hexagonal NbB2, +1% strain along [0001], no Poisson relaxation by r2SCAN -> basal-plane ρλ 6.025 10⁻¹⁶ Ω m², ρ × λ parallel to the c axis 5.942 10⁻¹⁶ Ω m², E_strain 1.197 meV/atom, uniaxial stress (tension positive) 4.257 GPa
NaLi2(N3)3 (R-3c) by r2SCAN -> E_form -0.14 eV/atom
LuSeCl (Pmmn) by r2SCAN+D4 -> lowest optical phonon frequency ω_opt(Γ) 56 cm-1, highest Γ-point phonon frequency including LO–TO splitting 256 cm-1
PbHgF6 (R-3) by r2SCAN, of the electrons alone, at long wavelengths -> real part of the refractive index 1.693, optical anisotropy Δn 0.068